Computed values

cubic BiNiHf [F-43m, No. 216] / HSE06 / unit cell volume (Z = 4): 238.2 Å³
rhombohedral InGeP [R3m, No. 160] / r2SCAN / unit cell volume (hexagonal axes, 9 atoms): 208.9 Å³
rhombohedral MnBi2Te4 [R-3m, No. 166] / optB88-vdW / unit cell volume (hexagonal axes): 678.9 Å³ / number of atoms in the cell: 21
chalcopyrite-type ZnSiP2 / MACE-MPA-0+D3(BJ) (machine-learned potential) / unit cell volume: 303.5 Å³ / number of atoms in the cell: 16 / volume per atom: 18.97 Å³
hexagonal In2MgAs2 [P6_3/mmc, No. 194] / r2SCAN / unit cell volume: 248.4 Å³ / number of atoms in the cell: 10
rhombohedral Hf3Li4S8 [R-3m, No. 166] / r²SCAN+rVV10 / unit cell volume (hexagonal axes): 831.1 Å³ / number of formula units Z: 3
brown phase CuNd2BaO5 / PBEsol / unit cell volume (18 atoms): 257.4 Å³
tetragonal TlNa [I4_1/amd, No. 141] / PET-MAD-S 1.6 (machine-learned potential) (remark: doubtful) / unit cell volume (Z = 4): 210.2 Å³
trigonal B3N2As [P3m1, No. 156] / PBEsol / unit cell volume: 48.78 Å³ / number of atoms in the cell: 6
orthorhombic AgLaCaSi3 [Fmmm, No. 69] / r2SCAN / unit cell volume: 1064 Å³ / number of atoms in the cell: 48
orthorhombic V2Ni3O8 [Cmce, No. 64] / r²SCAN+U / unit cell volume: 555.9 Å³ / number of atoms in the cell: 52
rhombohedral CrTeS [R-3m, No. 166] / r²SCAN+rVV10 / unit cell volume (hexagonal axes, 18 atoms): 398.3 Å³
tetragonal La8Si5Bi [I-4, No. 82] / r2SCAN / unit cell volume (28 atoms): 840.8 Å³
W2TiVO8 [Immm] / PET-OMat-S (machine-learned potential) (remark: not the ground state; doubtful: it relaxed to a cell whose proportions differ from the given one's by over 8%) / unit cell volume (Z = 2): 276.1 Å³
BiNbO4 [Pnna] / r²SCAN+rVV10 / unit cell volume: 330.2 Å³ / number of atoms in the cell: 24
monoclinic Mn5C2 [C2/c, No. 15] / r2SCAN / unit cell volume (Z = 4): 289.5 Å³ / volume per atom: 10.34 Å³
hexagonal Cd3Co2Mg2 [P6_3/mmc, No. 194] / PBE / unit cell volume: 509.9 Å³ / number of formula units Z: 4 / volume per atom: 18.21 Å³
trigonal ZrWS3Se [P3m1, No. 156] / rev-vdW-DF2 / unit cell volume: 124.8 Å³ / number of atoms in the cell: 6
ilmenite-type LiNbO3 [R-3] / optB86b-vdW / unit cell volume (hexagonal axes): 334.2 Å³ / number of atoms in the cell: 30
TlSe-type TlInTe2 [I4/mcm] / PBEsol / unit cell volume (Z = 4): 503.7 Å³
cubic Zr3HfC4 [Pm-3m, No. 221] / PBE+rVV10L / unit cell volume: 102.8 Å³ / number of formula units Z: 1
ZrZnGa2 [P4/mmm] / r2SCAN / unit cell volume: 66.08 Å³ / number of formula units Z: 1
monoclinic LiAlC2N4 [C2/m, No. 12] / r2SCAN / unit cell volume: 156.5 Å³ / number of atoms in the cell: 16
zinc-blende BN / GFN1-xTB (tight binding) / unit cell volume: 47.12 Å³ / number of formula units Z: 4